Simulation summary

Bi5NO10 [P21/c, #14], native O interstitial, equilibrated with the crystal's decomposition phases / r2SCAN with HSE06 band edges (remark: further charges may be stable) / defect formation energy of the 0 charge state for EF at the valence band edge: 1.01 eV / defect formation energy of the -2 charge state for EF at the valence band edge: 4.35 eV
MgAl2SiN4 [I-42m] / DFT-r2SCAN / BTE-calculated LTC along the a axis at 300 K using r2SCAN: 125.55 W m⁻¹ K⁻¹ / BTE-calculated b-direction phonon thermal conductivity κph at 300 K in r2SCAN: 125.55 W m⁻¹ K⁻¹ / lattice thermal conductivity along [001] at 300 K obtained by solving the BTE with r2SCAN force constants: 118.72 W m⁻¹ K⁻¹ / thermal-conductivity-weighted median phonon mean free path at 300 K from r2SCAN BTE calculations: 169.0 nm / isotope-pure κph at T = 300 K, averaged over directions (BTE, r2SCAN): 131.37 W m⁻¹ K⁻¹ / τ_4ph⁻¹/τ_tot⁻¹ for heat-carrying modes (r2SCAN-BTE, T = 300 K): 1.8 %